compound	space group	case	functional	remark	result	experiment
WMoSe4	Cmm2	interstitial Mo	hybrid DFT (HSE06)	-	(0/+1) level relative to the valence band maximum 1.22 eV; (0/+1) level's depth below the conduction band minimum 0.28 eV; (-1/0) level relative to the valence band maximum 1.36 eV	-
KCu₂VSe₄	#40	-	DFT (r2SCAN)	-	frequency of the most intense IR-active phonon 374 1/cm; band strength A of the most intense IR absorption 155 km/mol; total IR intensity 614 km/mol; maximum polar-mode LO frequency ωLO 382 1/cm	-
HfAu₆Al	#12	-	DFT (r2SCAN)	-	imaginary part of the dielectric constant due to interband transitions at 0.5 eV 29; imaginary part of the dielectric constant due to interband transitions at 0.75 eV 45; imaginary part of the dielectric constant due to interband transitions at 1 eV 50; imaginary part of the dielectric constant due to interband transitions at 1.25 eV 55; imaginary part of the dielectric constant due to interband transitions at 1.5 eV 40; imaginary part of the dielectric constant due to interband transitions at 2 eV 25	-
ZnN₆	#14	-	rVV10	-	frequency of the lowest Γ-point optical mode (negative values denote imaginary frequencies) 31.25 1/cm	-
Hf₂RhAu₃	#99	-	DFT (PBEsol)	-	frequency of the lowest Γ-point optical mode (negative values denote imaginary frequencies) 71.12 1/cm	-
monolayer PdSe2 on TaN(100)	-	-	r²SCAN+rVV10	the sheet didn't stay whole	interlayer distance 2.54 Å; contact work function 3.14 eV; ΔE_vac on adding the sheet 1.94 eV	-
C₁₅H₁₄N₂O₄	#15	-	r²SCAN+rVV10	-	hull distance 228 meV per atom; atomisation energy per atom 5.06 eV/atom; calculated density 1.50 g/cm³	-
Ni₃Pt	#59	-	r²SCAN with spin–orbit coupling	-	μ_orb of Pt (spins ∥ c) 0.100 μB; orbital moment of Pt for a-axis magnetisation 0.100 μB	-
C₁₆H₁₇NO₃S₂	#2	-	r²SCAN+rVV10	-	hull distance 191 meV per atom; atomisation energy per atom 4.85 eV/atom; calculated density 1.51 g/cm³	-
TaB	Cmcm	(100) surface, 4.9 Å film	DFT (PBEsol)	-	vacuum work function 4.22 eV	TaB (Cmcm): work function 2.89 eV
I4̄ Ni₃P(100) on a P4̄m2 AlInAs₂(100) [zincblende (110)] substrate	-	-	r²SCAN+rVV10 with HSE06 band edges	this method failed a lab check: a barrier's change between two metals on one substrate	n-type barrier height 0.59 eV; p-type barrier height 0.80 eV	-
Fm3̄m SrSe(100)/Pm3̄m SrTiO₃(100) heterojunction	-	-	r²SCAN+rVV10 with HSE06 band edges	-	valence band offset (SrSe relative to SrTiO₃) 2.19 eV; conduction band offset (SrSe relative to SrTiO₃) 1.79 eV	-
Sn3Bi	P4/mmm	-	r²SCAN+rVV10	-	unscreened free-carrier plasma energy ħω_p 9.34 eV; lowest unscreened intraband plasma energy over electric-field directions 8.76 eV; lowest-energy plasmon 13.90 eV; Q_LSP (−ε′/ε″) at 633 nm 3.7; opaque-surface solar absorptance α_sol 8 %; visible transmittance T_vis at a film thickness of 10 nm 19 %	-
BaAgScSe₃	#11	-	r²SCAN+rVV10	without LO-TO splitting	highest Γ-point phonon frequency 251 1/cm	-
CrNiP	#189	-	DFT (r2SCAN)	-	Cr 3d projected DOS at the Fermi level (states/eV per Cr atom) 0.38; Ni 3d projected DOS at the Fermi level (states/eV per Ni atom) 0.17; P 3p projected DOS at the Fermi level (states/eV per P atom) 0.11	-
BaNdCuO2(BO3)	P4bm	at 300 K	DFT (r2SCAN)	-	phonon thermal conductivity in the a direction inside one 100 nm grain 3.2 W/m·K; lattice thermal conductivity κL of an individual 100 nm crystallite along the b axis 3.2 W/m·K; intragranular κ_lat along the c axis (grain size 100 nm) 1.3 W/m·K	-
Tl₂PbHfS₄	#15	-	r²SCAN with spin–orbit coupling	-	valence-band spin-splitting energy 0.00 meV; valence-band spin-splitting constant 0.00 eV Å; conduction-electron spin splitting 0.00 meV; conduction-band spin-splitting coefficient α 0.00 eV Å	-
Ca₂OSe	#129	-	DFT (r2SCAN)	-	Ca–O nearest-neighbor distance 2.22 Å; Ca–Se nearest-neighbor distance 2.99 Å	-
Cs₂NpF₆	#164	-	r²SCAN+U	-	magnetization M 0.33 μB per atom	-
Sc2VO4(AsO4)	I-4m2	neutral V vacancy, V-rich	DFT (r2SCAN)	-	unrelaxed defect formation energy 16.84 eV; change in net magnetisation 1 μB	-
ordered zinc-blende In₀.₅Ga₀.₅As	-	migration of the Br interstitial, charge state +1	RPA+ on r²SCAN's orbitals	not checked against measurements	migration barrier in the (0 0 1) plane 1.21 eV	-
WFe4Rh	F-43m	-	DFT (r2SCAN)	-	average Bader volume of W 15.6 Å³; average Bader volume of Fe 10.7 Å³; average Bader volume of Rh 16.3 Å³	-
Na₄Sb₂O₅	#1	-	DFT (r2SCAN)	-	shear modulus 15 GPa; E-modulus 39 GPa	-
Cd3STe2	Imm2	-3% biaxial strain in the (001) plane	DD-RSH-CAM	-	calculated band gap 1.36 eV	-
InGaAl₂P₂Sb₂	#3	+2.4% biaxial strain parallel to (001), zero out-of-plane strain	DFT (PBEsol)	-	E_strained − E_unstrained 12.15 meV per atom; direction-averaged in-plane stress σip (positive for tension) 3.013 GPa	-
CaIrAl	#57	-	DFT (r2SCAN)	-	resistivity–mean free path product along the worst axis 55.9 ×10⁻¹⁶ Ω m²	-
V4GaSnC2	P-6m2	-	DFT (r2SCAN)	-	DOS at EF with SOC 0.59 per eV per atom	-
GdMg₂MnH₈	#164	-	DFT (r2SCAN)	-	calculated band gap 0.94 eV	-
gamma-ErH₃	-	electron transport	r²SCAN with spin–orbit coupling	The undoped crystal's own electrons and holes change the coefficient by 10 μV/K or more up to 10¹⁹ per cm³ at 300 K, up to 10²⁰ at 600 K and up to 10²⁰ at 900 K, and the second set's often at heavier doping and lower temperature too. Those values, of which some even have their sign reversed, hang on the gap, and on giving electrons and holes the same relaxation time. r2SCAN can close a real gap. In the DFT code and without spin-orbit coupling, HSE06 gives these bands a gap of 0.15 eV	900 K Seebeck coefficient when doped to 1e+18 carriers per cubic centimeter 9 uV/K; 900 K Seebeck coefficient when doped to 1e+19 carriers per cubic centimeter -3 uV/K; 900 K Seebeck coefficient when doped to 1e+20 carriers per cubic centimeter -86 uV/K	-
Sc3Ir3Ge2B	P-62m	-	DFT (r2SCAN)	-	Ir–B nearest-neighbor distance 2.36 Å; Sc–B nearest-neighbor distance 2.60 Å; Ir–Ge nearest-neighbor distance 2.62 Å	-
ScFeGe	#189	-	DFT (r2SCAN)	-	shear modulus 73 GPa; E-modulus 181 GPa	-
Heusler LiPd2Ge	Fm-3m	-	DFT (r2SCAN)	-	formation energy from the elements -0.58 eV/atom	-